crystal, space group, method, principal component of the electric field gradient at the yttrium site [×10²¹ V/m²], (Vxx − Vyy)/Vzz at the Y site
B4Mn4Y, P2/c, r²SCAN, 14.9, 0.33